DFT results

At the r2SCAN+U level, Co$_3$Se$_4$O$_{10}$Cl$_2$ [C2/m] shows a S$_{vib}$ at 50 K of 48 J/(mol K), a S$_{vib}$ at 100 K of 144 J/(mol K), a S$_{vib}$ at 200 K of 323 J/(mol K), a S$_{vib}$ at 298 K of 462 J/(mol K), a S$_{vib}$ at 600 K of 752 J/(mol K) and a S$_{vib}$ at 1000 K of 982 J/(mol K).

At the r2SCAN+U level, Ni$_2$CoTeO$_6$ [R3] shows a S$_{vib}$ at 50 K of 7 J/(mol K), a S$_{vib}$ at 100 K of 35 J/(mol K), a S$_{vib}$ at 200 K of 108 J/(mol K), a S$_{vib}$ at 298 K of 175 J/(mol K), a S$_{vib}$ at 600 K of 324 J/(mol K) and a S$_{vib}$ at 1000 K of 445 J/(mol K).

According to r2SCAN, Au$_4$SnP$_{10}$ [R3m] has a S$_{vib}$ at 50 K of 76 J/(mol K), a S$_{vib}$ at 100 K of 174 J/(mol K), a S$_{vib}$ at 200 K of 334 J/(mol K), a S$_{vib}$ at 298 K of 456 J/(mol K), a S$_{vib}$ at 600 K of 698 J/(mol K) and a S$_{vib}$ at 1000 K of 884 J/(mol K).

At the r2SCAN level, Sc3AlO6 [R-3] shows a S$_{vib}$ at 50 K of 3 J/(mol K), a S$_{vib}$ at 100 K of 19 J/(mol K), a S$_{vib}$ at 200 K of 80 J/(mol K), a S$_{vib}$ at 298 K of 143 J/(mol K), a S$_{vib}$ at 600 K of 288 J/(mol K) and a S$_{vib}$ at 1000 K of 409 J/(mol K).

According to r2SCAN, Ruddlesden-Popper Ba2SnO4 [I4/mmm] has a S$_{vib}$ at 50 K of 16.8 J/(mol K), a S$_{vib}$ at 100 K of 56.7 J/(mol K), a S$_{vib}$ at 200 K of 130.2 J/(mol K), a S$_{vib}$ at 298 K of 185.5 J/(mol K), a S$_{vib}$ at 600 K of 296.8 J/(mol K) and a S$_{vib}$ at 1000 K of 383.6 J/(mol K).

At the r2SCAN+rVV10 level, TlLuSe$_2$ [R$\bar{3}$m] shows a S$_{vib}$ at 50 K of 38.4 J/(mol K), a S$_{vib}$ at 100 K of 85.6 J/(mol K), a S$_{vib}$ at 200 K of 147.2 J/(mol K), a S$_{vib}$ at 298 K of 185.6 J/(mol K), a S$_{vib}$ at 600 K of 254.4 J/(mol K) and a S$_{vib}$ at 1000 K of 305.2 J/(mol K).

According to r2SCAN+U, Mg2CrV3O8 [R-3] has a S$_{vib}$ at 50 K of 6 J/(mol K), a S$_{vib}$ at 100 K of 31 J/(mol K), a S$_{vib}$ at 200 K of 116 J/(mol K), a S$_{vib}$ at 298 K of 204 J/(mol K), a S$_{vib}$ at 600 K of 409 J/(mol K) and a S$_{vib}$ at 1000 K of 578 J/(mol K).

According to r2SCAN, AlN [F$\bar{4}$3m] has a S$_{vib}$ at 50 K of 0.2 J/(mol K), a S$_{vib}$ at 100 K of 2.0 J/(mol K), a S$_{vib}$ at 200 K of 9.8 J/(mol K), a S$_{vib}$ at 298 K of 19.6 J/(mol K), a S$_{vib}$ at 600 K of 45.6 J/(mol K) and a S$_{vib}$ at 1000 K of 68.8 J/(mol K). When AlN (P63mc) is measured, the standard entropy is 20.2 J/(mol K) (single crystal, 298 K).

According to r2SCAN+U, Sr$_3$TiV$_2$O$_9$ [C2] has a S$_{vib}$ at 50 K of 16 J/(mol K), a S$_{vib}$ at 100 K of 76 J/(mol K), a S$_{vib}$ at 200 K of 204 J/(mol K), a S$_{vib}$ at 298 K of 314 J/(mol K), a S$_{vib}$ at 600 K of 542 J/(mol K) and a S$_{vib}$ at 1000 K of 726 J/(mol K).

At the r2SCAN+rVV10 level, Sc$_2$Se$_3$ [R$\bar{3}$m] shows a S$_{vib}$ at 50 K of 17.0 J/(mol K), a S$_{vib}$ at 100 K of 57.0 J/(mol K), a S$_{vib}$ at 200 K of 123.5 J/(mol K), a S$_{vib}$ at 298 K of 169.0 J/(mol K), a S$_{vib}$ at 600 K of 253.5 J/(mol K) and a S$_{vib}$ at 1000 K of 316.5 J/(mol K).

According to r2SCAN, Sr$_6$YAl(BO$_3$)$_6$ [R$\bar{3}$] has a S$_{vib}$ at 50 K of 35 J/(mol K), a S$_{vib}$ at 100 K of 147 J/(mol K), a S$_{vib}$ at 200 K of 381 J/(mol K), a S$_{vib}$ at 298 K of 573 J/(mol K), a S$_{vib}$ at 600 K of 1005 J/(mol K) and a S$_{vib}$ at 1000 K of 1373 J/(mol K).

According to r2SCAN, RbCuHfSe$_2$S [Cmcm] has a S$_{vib}$ at 50 K of 35.4 J/(mol K), a S$_{vib}$ at 100 K of 93.0 J/(mol K), a S$_{vib}$ at 200 K of 177.6 J/(mol K), a S$_{vib}$ at 298 K of 233.4 J/(mol K), a S$_{vib}$ at 600 K of 335.4 J/(mol K) and a S$_{vib}$ at 1000 K of 411.0 J/(mol K).

According to r2SCAN+U, Mg2MnF6 [P-31m] has a S$_{vib}$ at 50 K of 8.1 J/(mol K), a S$_{vib}$ at 100 K of 38.7 J/(mol K), a S$_{vib}$ at 200 K of 117.9 J/(mol K), a S$_{vib}$ at 298 K of 185.4 J/(mol K), a S$_{vib}$ at 600 K of 326.7 J/(mol K) and a S$_{vib}$ at 1000 K of 438.3 J/(mol K).

According to r2SCAN+rVV10, BaYAgTe$_2$Se [Cmcm] has a S$_{vib}$ at 50 K of 46.8 J/(mol K), a S$_{vib}$ at 100 K of 117.6 J/(mol K), a S$_{vib}$ at 200 K of 210.6 J/(mol K), a S$_{vib}$ at 298 K of 268.2 J/(mol K), a S$_{vib}$ at 600 K of 371.4 J/(mol K) and a S$_{vib}$ at 1000 K of 447.6 J/(mol K).

At the r2SCAN level, Tb$_2$S$_3$ [Pnma] shows a S$_{vib}$ at 50 K of 15.5 J/(mol K), a S$_{vib}$ at 100 K of 50.5 J/(mol K), a S$_{vib}$ at 200 K of 113.0 J/(mol K), a S$_{vib}$ at 298 K of 157.5 J/(mol K), a S$_{vib}$ at 600 K of 241.0 J/(mol K) and a S$_{vib}$ at 1000 K of 303.5 J/(mol K).

At the r2SCAN level, La2NHTe [I-4m2] shows a S$_{vib}$ at 50 K of 20.0 J/(mol K), a S$_{vib}$ at 100 K of 56.0 J/(mol K), a S$_{vib}$ at 200 K of 108.5 J/(mol K), a S$_{vib}$ at 298 K of 145.0 J/(mol K), a S$_{vib}$ at 600 K of 219.0 J/(mol K) and a S$_{vib}$ at 1000 K of 279.0 J/(mol K).